First-principles data

We ran r2SCAN+rVV10 on Si$_{51}$H$_{49}$ glass (1.760 g/cm3) (remark: a learned potential made the glass) and found that its scalar pressure P is 2.4 GPa.